Simulation summary

Within DFT (r2SCAN), Cu₂WO₄ in P1̄ is found to have a vibrational free energy (50 K) of 62 meV/atom, a vibrational free energy (100 K) of 59 meV/atom, a vibrational free energy (200 K) of 46 meV/atom, a vibrational free energy (298 K) of 24 meV/atom, a vibrational free energy (600 K) of -79 meV/atom and a vibrational free energy (1000 K) of -270 meV/atom. Within r2SCAN+rVV10, ordered Mg₀.₅Zn₀.₅Te in Pmn2₁ is found to have a vibrational free energy (50 K) of 25 meV/atom, a vibrational free energy (100 K) of 19 meV/atom, a vibrational free energy (200 K) of -6 meV/atom, a vibrational free energy (298 K) of -42 meV/atom, a vibrational free energy (600 K) of -195 meV/atom and a vibrational free energy (1000 K) of -459 meV/atom. Within r2SCAN+U, NaCrF₆ in Pnma is found to have a vibrational free energy (50 K) of 56 meV/atom, a vibrational free energy (100 K) of 53 meV/atom, a vibrational free energy (200 K) of 38 meV/atom, a vibrational free energy (298 K) of 16 meV/atom, a vibrational free energy (600 K) of -91 meV/atom and a vibrational free energy (1000 K) of -290 meV/atom. Within DFT (r2SCAN), IrSbS in Pca2₁ is found to have a vibrational free energy (50 K) of 39 meV/atom, a vibrational free energy (100 K) of 37 meV/atom, a vibrational free energy (200 K) of 23 meV/atom, a vibrational free energy (298 K) of -2 meV/atom, a vibrational free energy (600 K) of -118 meV/atom and a vibrational free energy (1000 K) of -331 meV/atom. CsAlO₂ in Fd3̄m was studied in DFT (r2SCAN), where its vibrational free energy (50 K) equals 64 meV/atom, its vibrational free energy (100 K) equals 61 meV/atom, its vibrational free energy (200 K) equals 45 meV/atom, its vibrational free energy (298 K) equals 22 meV/atom, its vibrational free energy (600 K) equals -84 meV/atom and its vibrational free energy (1000 K) equals -280 meV/atom. SrPdSn₃ in I4mm was studied in DFT (r2SCAN), where its vibrational free energy (50 K) equals 18 meV/atom, its vibrational free energy (100 K) equals 11 meV/atom, its vibrational free energy (200 K) equals -19 meV/atom, its vibrational free energy (298 K) equals -60 meV/atom, its vibrational free energy (600 K) equals -230 meV/atom and its vibrational free energy (1000 K) equals -516 meV/atom. Within DFT (r2SCAN), bytízite (Cu₃SbSe₃) is found to have a vibrational free energy (50 K) of 22 meV/atom, a vibrational free energy (100 K) of 15 meV/atom, a vibrational free energy (200 K) of -12 meV/atom, a vibrational free energy (298 K) of -50 meV/atom, a vibrational free energy (600 K) of -212 meV/atom and a vibrational free energy (1000 K) of -486 meV/atom. Within r2SCAN+rVV10, AgInSnSe₄ in Imma is found to have a vibrational free energy (50 K) of 23 meV/atom, a vibrational free energy (100 K) of 17 meV/atom, a vibrational free energy (200 K) of -9 meV/atom, a vibrational free energy (298 K) of -46 meV/atom, a vibrational free energy (600 K) of -202 meV/atom and a vibrational free energy (1000 K) of -470 meV/atom. Bi₃FeO₇ in P2₁ was studied in r2SCAN+U, where its vibrational free energy (50 K) equals 53 meV/atom, its vibrational free energy (100 K) equals 50 meV/atom, its vibrational free energy (200 K) equals 37 meV/atom, its vibrational free energy (298 K) equals 15 meV/atom, its vibrational free energy (600 K) equals -90 meV/atom and its vibrational free energy (1000 K) equals -286 meV/atom. Within r2SCAN+U, Fe₃(PO₄)₂(OH)₂ in P2₁/c is found to have a vibrational free energy (50 K) of 113 meV/atom, a vibrational free energy (100 K) of 112 meV/atom, a vibrational free energy (200 K) of 105 meV/atom, a vibrational free energy (298 K) of 92 meV/atom, a vibrational free energy (600 K) of 23 meV/atom and a vibrational free energy (1000 K) of -118 meV/atom. BiNiB₃O₇ in Aem2 was studied in r2SCAN+U, where its vibrational free energy (50 K) equals 104 meV/atom, its vibrational free energy (100 K) equals 103 meV/atom, its vibrational free energy (200 K) equals 98 meV/atom, its vibrational free energy (298 K) equals 88 meV/atom, its vibrational free energy (600 K) equals 28 meV/atom and its vibrational free energy (1000 K) equals -101 meV/atom. Cs₂CoSiO₄ in Cmc2₁ was studied in r2SCAN+U, where its vibrational free energy (50 K) equals 61 meV/atom, its vibrational free energy (100 K) equals 57 meV/atom, its vibrational free energy (200 K) equals 40 meV/atom, its vibrational free energy (298 K) equals 15 meV/atom, its vibrational free energy (600 K) equals -97 meV/atom and its vibrational free energy (1000 K) equals -302 meV/atom.